First-principles data

hexagonal NbIr3 [P63/mmc] | r²SCAN | N(EF) with SOC: 0.36 per eV per atom | E_coh (SOC): 7.05 eV/atom
cubic YbPtSb [F-43m] | r²SCAN | N(EF) with SOC: 1.85 per eV per atom
tetragonal Ca2Pd3AgSn4 [P-4m2] | r²SCAN | N(EF) with SOC: 0.42 per eV per atom
rhombohedral Pa2Se2S [R-3m] | r2SCAN+rVV10 | N(EF) with SOC: 0.83 per eV per atom
Y2SnN [P63/mmc] | r²SCAN | N(EF) with SOC: 0.29 per eV per atom
rhombohedral AuIn2S [R-3m] | r²SCAN | N(EF) with SOC: 0.29 per eV per atom
orthorhombic NbCoAu [Cmcm] | r²SCAN | N(EF) with SOC: 0.54 per eV per atom
Tl6ReCl12 [R-3] | r2SCAN+rVV10 | N(EF) with SOC: 0.43 per eV per atom
monoclinic PaTe2Br2 [C2/m] | r2SCAN+rVV10 | N(EF) with SOC: 0.48 per eV per atom
rhombohedral Y2Pt6CuB [R-3m] | r²SCAN | N(EF) with SOC: 0.39 per eV per atom | E_coh (SOC): 5.76 eV/atom
Hf2MoCo [P4/mmm] | r²SCAN | N(EF) with SOC: 0.77 per eV per atom
orthorhombic FePt2Cu [Pmmm] | r²SCAN | N(EF) with SOC: 0.49 per eV per atom | E_coh (SOC): 4.99 eV/atom
Pt2AuZn2 [P4/mbm] | r²SCAN | N(EF) with SOC: 0.28 per eV per atom
tetragonal Co2RuIr9 [P4/mmm] | r²SCAN | N(EF) with SOC: 0.87 per eV per atom | E_coh (SOC): 6.08 eV/atom
tetragonal BaAgInSn2 [I4mm] | r²SCAN | N(EF) with SOC: 0.35 per eV per atom
tetragonal Ta3Pt5 [P4/mmm] | r²SCAN | N(EF) with SOC: 0.53 per eV per atom | E_coh (SOC): 6.75 eV/atom
orthorhombic SrPd5Sb3 [Cmcm] | r²SCAN | N(EF) with SOC: 0.40 per eV per atom
tetragonal PtPb4 [P4/nbm] | r²SCAN | N(EF) with SOC: 0.48 per eV per atom
monoclinic RbFePuS3 [P21/m] | r2SCAN+rVV10 | N(EF) with SOC: 0.15 per eV per atom
monoclinic Ca8NiAu2 [C2/m] | r²SCAN | N(EF) with SOC: 0.66 per eV per atom
tetragonal Ca5Ir2Bi [I4/mcm] | r²SCAN | N(EF) with SOC: 0.42 per eV per atom
Ca6Pt2Au [Immm] | r²SCAN | N(EF) with SOC: 0.40 per eV per atom
trigonal Nb3WCr8 [P3m1] | r²SCAN | N(EF) with SOC: 0.95 per eV per atom | E_coh (SOC): 4.35 eV/atom
tetragonal TiPd4Au3 [I4/mmm] | r²SCAN | N(EF) with SOC: 0.53 per eV per atom
orthorhombic Ti3Zn2Sn [Cmmm] | r²SCAN | N(EF) with SOC: 0.24 per eV per atom
Ti3AuC [P21/m] | r²SCAN | N(EF) with SOC: 0.60 per eV per atom
Nb3WRe [Cmcm] | r²SCAN | N(EF) with SOC: 0.54 per eV per atom
Hf4C2Bi [R-3m] | r²SCAN | N(EF) with SOC: 0.50 per eV per atom
monoclinic AgAu3Ga [P21/m] | r²SCAN | N(EF) with SOC: 0.32 per eV per atom
orthorhombic Ag3AuF8 [C222] | r²SCAN | N(EF) with SOC: 0.33 per eV per atom
Th2OsInPb [P21/m] | r²SCAN | N(EF) with SOC: 0.58 per eV per atom
trigonal Ba3ScSb2O9 [P-3m1] | r²SCAN | N(EF) with SOC: 0.11 per eV per atom